Task: estimate the HSE06 result for a (1 1 0)-oriented surface of NaKRbSb (F-43m, no. 216) (film 5.8 angstroms in thickness).
Answer: mean distance to the nearest neighbour 3.206 Å, distance between the film's outermost nuclei 3.905 Å and shortest distance between two atoms 2.995 Å

Task: estimate the r²SCAN result for Sn6S2PoTe3 (C2/m, no. 12) (uniaxial [010] strain of +2.25%, laterally clamped).
Answer: mean distance to the nearest neighbour 2.920 Å, shortest distance from Po to its first shell of neighbours 3.205 Å and longest distance from Po to its first shell of neighbours 3.215 Å